Q: What does DFT-PBEsol give for V2Rh (Fd-3m)?
A: The bulk modulus B0 is 226 GPa.

Q: What does DFT (r2SCAN) give for GaAlN2 (Pmc21)?
A: The elastic constant C11 is 386 GPa, the elastic constant C12 is 135 GPa, the elastic constant C13 is 98.3 GPa, the elastic constant C22 is 381 GPa, the elastic constant C23 is 99.4 GPa and the elastic constant C33 is 404 GPa.

Task: estimate the hybrid DFT (HSE06) result for Mn5Pt (P-62m) (lattice fixed to that of Mn5Ni).
Answer: computed E_gap 0.00 eV

Task: estimate the r2SCAN+rVV10 result for C12H16Br2O2 (P-1).
Answer: heat of formation -0.19 eV atom⁻¹